Simulation summary

| Compound | Space group | Theory | Quadrupole coupling size (Mn) [MHz] | Highest NQR line (Mn) [MHz] | Field gradient Vzz (Cr) [×10²¹ V/m²] | Field gradient's asymmetry (Cr) | Quadrupole coupling size (Cr) [MHz] | Highest NQR line (Cr) [MHz] |
|---|---|---|---|---|---|---|---|---|
| strontium manganese chromium fluoride SrMn2CrF8 | No. 65 | r2SCAN+U | 20.3 | 5.40 | -8.89 | 0.02 | 32.2 | 16.1 |